Calculated properties

Compound & Space group & Case & Functional & Result \\
\hline
Ce$_{2}$Se$_{3}$O$_{9}$ & No. 62 & - & r2SCAN+U & magnetisation 0.11 T \\
MnV2TeO7 & P-1 & neutral Mn vacancy, Mn-rich & r2SCAN+U & change of net moment -7 μB \\
AlZn$_{11}$Mg & No. 12 & - & r2SCAN meta-GGA & states at the Fermi level 0.25 per eV per atom \\
HfTmF$_{7}$ & No. 4 & - & r2SCAN shifted to the HSE06 gap & refractive index at 589 nm (along a) 1.47; refractive index at 589 nm (along b) 1.48; refractive index at 589 nm (perpendicular to the ab plane) 1.49 \\
InFeMn$_{2}$C & No. 123 & - & r2SCAN meta-GGA & volume 13.1 Å³/atom \\
NiZrWN4 & P1 & - & r2SCAN meta-GGA & volume 12.1 Å³/atom \\
IrCaSi$_{3}$ & No. 107 & - & r2SCAN meta-GGA & field gradient Vzz (Ca) 1.16 ×10²¹ V/m²; field gradient's asymmetry (Ca) 0.00; quadrupole coupling size (Ca) 1.14 MHz; highest NQR line (Ca) 0.245 MHz \\
TiFe2Zn & P4/mmm & - & r2SCAN meta-GGA & volume 13.0 Å³/atom \\